Simulation summary

## TiZnSiO₅ [Cc, #9]
r2SCAN results
ratio of bulk modulus to shear modulus: 2.25
longitudinal acoustic velocity: 7.36 km/s
transverse elastic wave velocity vt: 3.89 km/s
average elastic wave velocity vm: 4.34 km/s
θD: 569 K
theoretical minimum κL: 1.6 W m⁻¹ K⁻¹

## SnNi₄Hf [F4̄3m, #216]
r2SCAN results
remark: metallic, and in good metals electrons carry most of the heat
ratio of bulk modulus to shear modulus: 2.40
longitudinal acoustic velocity: 5.15 km/s
transverse elastic wave velocity vt: 2.66 km/s
average elastic wave velocity vm: 2.98 km/s
θD: 374 K
theoretical minimum κL: 1.0 W m⁻¹ K⁻¹

## V₅Sb₄ [I4/m, #87]
r2SCAN results
remark: metallic, and in good metals electrons carry most of the heat
ratio of bulk modulus to shear modulus: 1.64
longitudinal acoustic velocity: 4.15 km/s
transverse elastic wave velocity vt: 2.41 km/s
average elastic wave velocity vm: 2.67 km/s
θD: 291 K
theoretical minimum κL: 0.67 W m⁻¹ K⁻¹

## Hf₃K₂OF₁₂ [R3̄m, #166]
r2SCAN results
ratio of bulk modulus to shear modulus: 1.66
longitudinal acoustic velocity: 4.48 km/s
transverse elastic wave velocity vt: 2.59 km/s
average elastic wave velocity vm: 2.87 km/s
θD: 360 K
theoretical minimum κL: 0.95 W m⁻¹ K⁻¹

## CuPt₆Cr [Fm3̄m, #225]
r2SCAN results
remark: metallic, and in good metals electrons carry most of the heat
ratio of bulk modulus to shear modulus: 2.67
longitudinal acoustic velocity: 4.44 km/s
transverse elastic wave velocity vt: 2.22 km/s
average elastic wave velocity vm: 2.49 km/s
θD: 303 K
theoretical minimum κL: 0.83 W m⁻¹ K⁻¹

## Mn₁₂Nd [I4̄m2, #119]
r2SCAN results
remark: metallic, and in good metals electrons carry most of the heat
ratio of bulk modulus to shear modulus: 1.13
longitudinal acoustic velocity: 4.76 km/s
transverse elastic wave velocity vt: 3.03 km/s
average elastic wave velocity vm: 3.33 km/s
θD: 391 K
theoretical minimum κL: 0.93 W m⁻¹ K⁻¹

## Sr7Ir4O15 [P21]
r2SCAN results
ratio of bulk modulus to shear modulus: 2.18
longitudinal acoustic velocity: 5.13 km/s
transverse elastic wave velocity vt: 2.74 km/s
average elastic wave velocity vm: 3.06 km/s
θD: 379 K
theoretical minimum κL: 1.0 W m⁻¹ K⁻¹

## C₁₄H₆CoKN₂O₈ [I4₁/a, #88]
r2SCAN+rVV10 results
ratio of bulk modulus to shear modulus: 2.83
longitudinal acoustic velocity: 3.97 km/s
transverse elastic wave velocity vt: 1.95 km/s
average elastic wave velocity vm: 2.19 km/s
θD: 299 K
theoretical minimum κL: 0.92 W m⁻¹ K⁻¹

## CaZnHf2N4 [Cmcm]
r2SCAN results
ratio of bulk modulus to shear modulus: 1.55
longitudinal acoustic velocity: 6.08 km/s
transverse elastic wave velocity vt: 3.58 km/s
average elastic wave velocity vm: 3.97 km/s
θD: 509 K
theoretical minimum κL: 1.4 W m⁻¹ K⁻¹

## InCu₄P₁₀ [R3m, #160]
r2SCAN results
remark: metallic, and in good metals electrons carry most of the heat
ratio of bulk modulus to shear modulus: 1.63
longitudinal acoustic velocity: 5.45 km/s
transverse elastic wave velocity vt: 3.17 km/s
average elastic wave velocity vm: 3.52 km/s
θD: 398 K
theoretical minimum κL: 0.95 W m⁻¹ K⁻¹

## Bi₂Ge₃Se₆ [R3m, #160]
r2SCAN+rVV10 results
remark: metallic, and in good metals electrons carry most of the heat
ratio of bulk modulus to shear modulus: 1.74
longitudinal acoustic velocity: 2.96 km/s
transverse elastic wave velocity vt: 1.69 km/s
average elastic wave velocity vm: 1.88 km/s
θD: 190 K
theoretical minimum κL: 0.41 W m⁻¹ K⁻¹

## Pt₄PdW [Pmmm, #47]
r2SCAN results
remark: metallic, and in good metals electrons carry most of the heat
ratio of bulk modulus to shear modulus: 2.64
longitudinal acoustic velocity: 4.55 km/s
transverse elastic wave velocity vt: 2.28 km/s
average elastic wave velocity vm: 2.56 km/s
θD: 308 K
theoretical minimum κL: 0.83 W m⁻¹ K⁻¹

## ZnCu₂Ca [P6₃/mmc, #194]
r2SCAN results
remark: metallic, and in good metals electrons carry most of the heat
ratio of bulk modulus to shear modulus: 2.22
longitudinal acoustic velocity: 4.26 km/s
transverse elastic wave velocity vt: 2.26 km/s
average elastic wave velocity vm: 2.53 km/s
θD: 284 K
theoretical minimum κL: 0.69 W m⁻¹ K⁻¹

## Ru₃V₃Si₂ [R3m, #160]
r2SCAN results
remark: metallic, and in good metals electrons carry most of the heat
ratio of bulk modulus to shear modulus: 2.08
longitudinal acoustic velocity: 7.09 km/s
transverse elastic wave velocity vt: 3.84 km/s
average elastic wave velocity vm: 4.29 km/s
θD: 546 K
theoretical minimum κL: 1.5 W m⁻¹ K⁻¹

## AlFeMnCr [R3m, #160]
r2SCAN results
remark: metallic, and in good metals electrons carry most of the heat
ratio of bulk modulus to shear modulus: 1.71
longitudinal acoustic velocity: 5.49 km/s
transverse elastic wave velocity vt: 3.15 km/s
average elastic wave velocity vm: 3.50 km/s
θD: 444 K
theoretical minimum κL: 1.2 W m⁻¹ K⁻¹

## Ir2Zn5 [C2/c]
r2SCAN results
remark: metallic, and in good metals electrons carry most of the heat
ratio of bulk modulus to shear modulus: 2.57
longitudinal acoustic velocity: 3.98 km/s
transverse elastic wave velocity vt: 2.01 km/s
average elastic wave velocity vm: 2.26 km/s
θD: 279 K
theoretical minimum κL: 0.77 W m⁻¹ K⁻¹